Computed values

DFT-HSE06 predicts that Ti3As4O12 [Ccc2] has a magnetic moment of 0.00 μB per formula unit. DFT-r2SCAN gives tetragonal Sr₄Bi₂Te [I4̄2d, no. 122] a total spin moment of 0.00 μB/formula unit. DFT-r2SCAN predicts that tetragonal Ba₂Al₆SnTe₁₂ [P4/n, no. 85] has a net magnetic moment of 0.00 μB/formula unit. PBEsol+SOC predicts that tetragonal YFeB [P4/nmm, no. 129] has a total spin moment of 0.81 μB per formula unit. DFT-r2SCAN gives monoclinic Nb₄WSb₄O₁₉ [Cc, no. 9] a magnetic moment of 0.00 μB per formula unit. HSEsol gives rhombohedral Ge₂Te₃ [R3̄c, no. 167] a net moment per formula unit of 0.00 μB. DFT-r2SCAN gives tetragonal zirconia [I4/mmm, no. 139] a magnetic moment of 0.00 μB/formula unit. DFT-PBEsol gives cubic NbMoF₆ [Fm3̄m, no. 225] a total spin moment per formula unit of 1.00 μB.